Simulation summary

Task: estimate the GGA-PBEsol result for FeMnSr2O6 (P4/mmm, tetragonal) (remark: other calculations of this phase find no net moment).
Answer: net moment per formula unit 6.6 μB

Q: What does r2SCAN meta-GGA give for WTi5Si4 (P4/m, tetragonal)?
A: The magnetic moment per formula unit is 0.00 μB.

Q: What does r2SCAN+SOC give for GaAu2Mn (Fm-3m, cubic) (remark: another spin order may be lower)?
A: The magnetic moment is 4.28 μB/formula unit.

Task: estimate the HSE06 hybrid DFT result for VMoS4 (P-6m2, hexagonal).
Answer: magnetic moment 1.00 μB/formula unit